Calculated properties

When Cu2PtSc5 (I4/mcm) is calculated with DFT-r2SCAN, the V/N is 19 Å^3/atom. We ran DFT-r2SCAN on cubic double perovskite Ba2LuO6Os and found that its V/N is 14 Å^3/atom. We ran r2SCAN+rVV10 with HSE06 band edges on the hexagonal CdS(0001)A/Ge2As2Te5(0001) heterointerface and found that its valence band discontinuity ΔEv (positive if higher in CdS) is -0.77 eV and its conduction band discontinuity ΔEc (positive if higher in CdS) is 0.97 eV. We ran r2SCAN+rVV10 on P2SbSr5 (I4/mcm) and found that its average QTAIM charge of Sr is 1.31 e, its average QTAIM charge of Sb is -2.12 e and its average QTAIM charge of P is -2.04 e. When F5MoORb2 (I4mm) is calculated with r2SCAN+U, the energy above the convex hull is 4 meV atom⁻¹ and the crystal density is 3.81 g/cm^3. We ran r2SCAN + spin-orbit coupling on Fe6Si (R-3m) and found that its spin magnetisation is 2.16 T. When In(NO3)3 (Cc) is calculated with DFT-r2SCAN, the second-order elastic constant C46 is -8.0 GPa. We ran r2SCAN+U on F5SrTi (C2/c) (remark: elastically unstable) and found that its second-order elastic constant C44 is 13.6 GPa, its second-order elastic constant C55 is 42.0 GPa, its second-order elastic constant C66 is -1.3 GPa, its second-order elastic constant C15 is -17.2 GPa, its second-order elastic constant C25 is -11.5 GPa and its second-order elastic constant C35 is -15.3 GPa. When Mo4TaW3 (Pmmm) (-1.5% biaxial strain in the (100) plane) is calculated with PET-OMat-S (machine-learned potential), the lowest optical phonon frequency at Γ (imaginary shown as negative) is 100.3 cm-1. When BiLuO6Sr2 (C2/m) is calculated with DFT-HSE06, the theoretical band-gap energy is 3.5 eV. When GaNi4Sc5 (P4/mmm) is calculated with DFT-r2SCAN, the G-modulus is 48.0 GPa, the Young modulus is 126 GPa, the lateral contraction ratio ν is 0.31, the crystal density is 5.43 g/cm^3, the bulk modulus (K) is 109 GPa and the A^U is 0.18. When Ca2MnRh2 (C2/c) is calculated with DFT-r2SCAN, the average QTAIM charge of Ca is 1.32 e, the average QTAIM charge of Mn is 0.27 e and the average QTAIM charge of Rh is -1.46 e.